DFT results

Ag5Ga2Sn2 (P-1) by r²SCAN -> distance between the nearest silver and gallium atoms 2.65 Å, distance between the nearest gallium and tin atoms 2.89 Å
Fr1 O2 Tb1 (P63/mmc) by r²SCAN -> distance between the nearest terbium and oxygen atoms 2.35 Å, distance between the nearest francium and oxygen atoms 3.15 Å
Co2 Ga1 Ni1 (Cmcm) by r²SCAN -> Co–Co nearest-neighbor distance 2.41 Å, distance between the nearest nickel and gallium atoms 2.44 Å
Cu2 Hf1 Zr3 (P4/mmm) by r²SCAN -> distance between the nearest zirconium and copper atoms 2.83 Å, distance between the nearest hafnium and zirconium atoms 3.14 Å